Computed values

optB86b-vdW predicts that hexagonal rhenium diboride has a cell volume (6 atoms) of 54.78 Å³.
LDA gives molybdenum monoarsenide (MoAs) [P6̄m2] a cell volume (Z = 1) of 31.06 Å³.
r²SCAN gives zinc-blende InP [F-43m] a cell volume (8 atoms) of 206.1 Å³ and a volume per atom of 25.76 Å³.
r²SCAN gives Ba2LaTaO6 [I4/m] a cell volume (Z = 2) of 323.6 Å³ and a volume per atom of 16.18 Å³.
PBE gives Ge1 O4 Ti1 [Pmn2₁] a cell volume of 122.8 Å³ and a number of atoms in the cell of 12.
r²SCAN predicts that Br1 Mg2 N1 [R3̄m] has a cell volume (hexagonal axes, 12 atoms) of 182.9 Å³.
r²SCAN predicts that As1 Sc2 Zr1 [I4̄] has a cell volume (Z = 8) of 670.4 Å³.
PBEsol predicts that Mg3 O4 Zn1 [C2/m] has a cell volume of 150.9 Å³ and a number of formula units Z of 2.
WC predicts that Nb2CSi [Pmm2] has a cell volume (4 atoms) of 57.31 Å³ and a volume per atom of 14.33 Å³.
optB86b-vdW predicts that bismuth triiodide (BiI₃) [Cmcm] has a cell volume of 623.7 Å³ and a number of atoms in the cell of 16.
PET-OMAD-S (machine-learned potential) gives alpha-lithium aluminate [R3̄m] a cell volume (hexagonal axes, Z = 3) of 96.46 Å³.
PBE predicts that Cu3 Sn1 [Pmmn] has a cell volume (Z = 2) of 117.1 Å³.
CHGNet 0.3.0 (machine-learned potential) predicts that Cd2 Mg3 Te6 Zn1 [Cm] has a cell volume (24 atoms) of 814.7 Å³ and a volume per atom of 33.95 Å³.
PBEsol gives iron (Fe) [Fm3̄m] (remark: doubtful) a cell volume of 39.38 Å³ and a number of atoms in the cell of 4.
HSE06 predicts that La1 Mg1 O1 Sc1 Zr1 [Pmmm] has a cell volume (5 atoms) of 103.3 Å³ and a volume per atom of 20.66 Å³.
r²SCAN gives strontium orthotellurate (Sr₃TeO₆) [P2₁/c] a cell volume (20 atoms) of 298.0 Å³.
PBE predicts that Al2 Lu1 O6 Sc1 [Pmc2₁] has a cell volume of 197.8 Å³ and a number of atoms in the cell of 20.
r2SCAN+rVV10 gives Ge1 In2 Se1 [R3̄m] a cell volume (hexagonal axes, 24 atoms) of 684.0 Å³ and a volume per atom of 28.50 Å³.
r2SCAN+rVV10 predicts that wurtzite-derived cadmium germanium nitride has a cell volume (16 atoms) of 208.8 Å³ and a volume per atom of 13.05 Å³.
PET-OMat-S (machine-learned potential) gives HfNb3O8 [Cm] a cell volume (24 atoms) of 340.2 Å³.
r2SCAN+D3(BJ) predicts that YPdZn [P-62m] has a cell volume (Z = 3) of 172.2 Å³ and a volume per atom of 19.14 Å³.
PBEsol predicts that α-PbO2-type tin dioxide [Pbcn] (remark: doubtful) has a cell volume of 143.6 Å³ and a number of atoms in the cell of 12.
r²SCAN gives KNO2 [P21/c] a cell volume of 281.3 Å³ and a number of formula units Z of 4.
r²SCAN predicts that Be2 C1 Ni2 Y1 [I4/mmm] has a cell volume of 146.4 Å³ and a number of atoms in the cell of 12.
PBEsol gives C2 Se2 Zn1 [Pc] a cell volume of 150.6 Å³ and a number of formula units Z of 2.
LDA gives rock-salt tin telluride a cell volume (8 atoms) of 247.3 Å³ and a volume per atom of 30.91 Å³.
LDA gives Si7Ge [P-43m] a cell volume of 158.5 Å³ and a number of formula units Z of 1.
r²SCAN predicts that K3 Pu2 S6 V1 [C2/m] has a cell volume of 599.3 Å³ and a number of atoms in the cell of 24.
PBEsol gives As1 Cu2 S4 Zn1 [I4̄2m] a cell volume of 301.8 Å³ and a number of atoms in the cell of 16.
r2SCAN+rVV10 gives K2 S4 W1 [Pnma] a cell volume of 772.0 Å³, a number of formula units Z of 4 and a volume per atom of 27.57 Å³.
r²SCAN predicts that Ca3 Hg1 [Pnma] has a cell volume of 561.6 Å³, a number of formula units Z of 4 and a volume per atom of 35.10 Å³.
PBE+D3(BJ) predicts that Mo1 S2 Se2 W1 [Cm] has a cell volume (12 atoms) of 222.7 Å³.